DFT results

K5Ti3F14 (P4/mnc)
functional: HSE06
computed minimum direct band gap: 3.15 eV

Bi6TeO12 (R-3), 600 K
functional: r2SCAN+rVV10
κph ∥ a: 1.2 W m⁻¹ K⁻¹
κL along b: 1.2 W m⁻¹ K⁻¹
κL along c: 2.0 W m⁻¹ K⁻¹

Cu6Zn8Al (R-3)
functional: r2SCAN
real part of the dielectric function at 633 nm: -11
imaginary part of the dielectric function at 633 nm: 14

LiCu2SbS4 (I-42m)
functional: r2SCAN+rVV10
theoretical density: 4.03 g/cm^3
decomposition energy ΔEd (compound minus competing phases): 18 meV/atom
cohesive energy (E_coh): 3.65 eV atom⁻¹

ZnBeGe2N4 (I-4), vacancy on the Be sublattice (V_Be)
functional: HSE06
remark: further charges may be stable
trap depth Ec − Et (2+/0): 3.18 eV
acceptor ionization energy (0/-): 0.91 eV
trap depth Ec − Et (0/-): 2.91 eV

La2Te2S (Cmc2_1)
functional: r2SCAN+rVV10
highest lattice vibrational frequency: 291 cm-1
highest long-wavelength LO phonon frequency ωLO: 291 cm-1
average phonon frequency ⟨ω⟩: 123 cm-1
Debye temperature θD from the average phonon frequency: 236 K
largest frequency gap in the phonon band structure: 51 cm-1
vibrational energy at 0 K: 22.9 meV/atom

Fe6ZnSi (P-6m2)
functional: PBEsol
volume: 11.1 Å^3/atom

CoPt3Al4 (R3), 6 GPa
functional: EAM (force field)
volume: 14.3 Å^3/atom

In0.25Ga0.75As0.75Sb0.25/Zn0.5Mg0.5Se on InP(110)
functional: HSE06 with spin–orbit coupling
remark: this method failed a lab check: barrier for electrons
CBO (second layer − the first layer): 0.542 eV

Rh2ZnSn4 (R-3m)
functional: r2SCAN
CIELAB lightness L*: 77
redness (a*): 4
CIE 1976 b* coordinate: -1
chroma C*: 4

Hg3ZrSe2Br6 (P2_1/c)
functional: r2SCAN+rVV10
elastic modulus c44: 10.2 GPa
elastic modulus c55: 10.5 GPa
elastic modulus c66: 13.9 GPa
elastic modulus c15: -3.7 GPa
elastic modulus c25: -7.6 GPa
elastic modulus c35: 1.5 GPa

witherite (barium carbonate) (Pnma)
functional: HSE06+D3
computed minimum direct band gap: 6.33 eV

RhTe2 on ZnO(10-10)
functional: r2SCAN
γ_int: 0.96 J m-2

Y2GaSn (P2_1/m)
functional: r2SCAN
volume: 25.7 Å^3/atom

PtAg2Au (C2/m)
functional: r2SCAN
distance between nearest silver atoms: 2.82 Å
distance between the nearest platinum and gold atoms: 2.84 Å

beta-trisilicon tetranitride, B-for-Si substitution paired with a B-for-Si substitution (B_Si–B_Si)
functional: HSE06
magnetic moment (q = -1): 1 Bohr magnetons
magnetic moment (q = -2): 0 Bohr magnetons

4H-SiC channel with an a-Hf0.9P0.1O2.05 dielectric
functional: r2SCAN with hybrid band edges
remark: a learned potential made the glass; this method failed a lab check: barrier for electrons
electron barrier height: 1.073 eV

CsDyCdTe3 (Cmcm), 300 K
functional: r2SCAN+rVV10
lattice contribution to the thermal conductivity along a within one grain of size 100 nm: 1.3 W m⁻¹ K⁻¹
intragranular κ_lat along the b axis (grain size 100 nm): 0.37 W m⁻¹ K⁻¹
c-axis lattice thermal conductivity of a single 100 nm grain: 0.93 W m⁻¹ K⁻¹

Hf2CuGe4 (Cmcm)
functional: r2SCAN with spin–orbit coupling
remark: The undoped crystal's own electrons and holes change the coefficient by 10 μV/K or more up to 10²¹ per cm³ at 300 K, up to 10²¹ at 600 K and up to 10²¹ at 900 K, and the second set's often at heavier doping and lower temperature too. Those values hang on the overlap, and on giving electrons and holes the same relaxation time
intrinsic electrical conductivity in the a direction divided by the relaxation time at room temperature: 320 ×10¹⁸ per Ω m s
intrinsic electrical conductivity in the a direction divided by the relaxation time at 600 K: 310 ×10¹⁸ per Ω m s
intrinsic electrical conductivity in the a direction divided by the relaxation time at 900 K: 310 ×10¹⁸ per Ω m s
ratio of b-axis electrical conductivity to relaxation time at room temperature without doping: 98 ×10¹⁸ per Ω m s
ratio of b-axis electrical conductivity to relaxation time at 600 K without doping: 91 ×10¹⁸ per Ω m s
ratio of b-axis electrical conductivity to relaxation time at 900 K without doping: 86 ×10¹⁸ per Ω m s

ZrPdAg(11-20) (P6_3/mmc), t_film = 9.4 Å
functional: r2SCAN+D3(BJ)+SOC
density of states within about 0.2 eV of the Fermi energy: 0.860 states/eV per atom

La2AuTe4 (P2_1/m)
functional: r2SCAN+rVV10
La 5d partial density of states at the Fermi level per eV per La atom: 0.13
La 4f partial density of states at the Fermi level per eV per La atom: 0.041
Au 5d partial density of states at the Fermi level per eV per Au atom: 0.032
Te 5s partial density of states at the Fermi level per eV per Te atom: 0.005
Te 5p partial density of states at the Fermi level per eV per Te atom: 0.098

Sc4ZrRu (P4/mmm)
functional: r2SCAN
mean Bader basin volume V_Bader of Sc: 15.9 Å^3
mean Bader basin volume V_Bader of Zr: 37.8 Å^3
mean Bader basin volume V_Bader of Ru: 31.3 Å^3

CaMg3Sb2N6 (P1)
functional: PBEsol
lowest optical phonon frequency at Γ (imaginary shown as negative): 133.2 cm-1
average high-frequency dielectric constant: 5.609
isotropically averaged refractive index n(λ → ∞): 2.368

Cd5STe4 (R3m), uniaxially strained by -0.8% along [1-100]
functional: Stillinger-Weber (force field)
lowest optical phonon frequency at Γ (imaginary shown as negative): 31.75 cm-1

Mg5Nb3O12 (R3c)
functional: PBEsol
volume: 10.9 Å^3/atom

dilithium disulfide (P4_2/mnm)
functional: HSE06
computed band gap: 2.84 eV

Ra2MnCmO6 (Fm-3m)
functional: r2SCAN+U
size of the spin moment per manganese atom with spin-orbit interaction included: 2.91 Bohr magnetons
Cm spin moment magnitude (with SOC): 5.46 Bohr magnetons
net spin magnetisation including spin-orbit coupling: 8.82 μB per formula unit

In0.9375Al0.0625As0.3125Sb0.6875/GaAs0.25P0.0625Sb0.6875 heterostructure on a (001) Al0.6875Ga0.3125Sb substrate
functional: HSE06 with spin–orbit coupling
CBO (second layer − the first layer): 0.021 eV
VBO (first layer − the second layer): 0.038 eV
computed Eg(first layer): 0.135 eV
computed Eg(second layer): 0.195 eV

GaSb channel with an a-Hf0.8Al0.2O1.9 dielectric
functional: r2SCAN with hybrid band edges
remark: a learned potential made the glass; this method failed its lab check
electron barrier height: 2.382 eV
hole barrier height: 3.492 eV

Cr2FeC (Pnma)
functional: r2SCAN
elastic modulus c11: 302 GPa
elastic modulus c12: 110 GPa
elastic modulus c13: 80.7 GPa
elastic modulus c22: 308 GPa
elastic modulus c23: 51.4 GPa
elastic modulus c33: 283 GPa

Ni(SeO3)2 (P21/c)
functional: r2SCAN+U
magnetic moment: 0.00 μ_B/atom

In0.6875Ga0.3125As0.0625P0.75Sb0.1875/CdS heterostructure on a (110) InP substrate
functional: HSE06 with spin–orbit coupling
remark: this method failed a lab check: barrier for electrons
CBO (second layer − the first layer): -0.225 eV